First-principles data

DFT (r2SCAN) predicts that LaSc4Al5 (space group P4/mmm) has an electric field gradient Vzz at La of -10.5 ×10²¹ V/m², a ηQ(La) of 0.00, a magnitude of the La quadrupole coupling constant of 52.1 MHz and a frequency of the uppermost La NQR line of 11.2 MHz.
DFT (r2SCAN) predicts that CaLaMg6 (space group Amm2) has a shear modulus μ of 15.4 GPa, a Young's modulus of 40.0 GPa, a Poisson's coefficient ν of 0.30, a ρ of 2.46 g/cc, a bulk modulus of 33.1 GPa and a universal elastic anisotropy index of 1.3.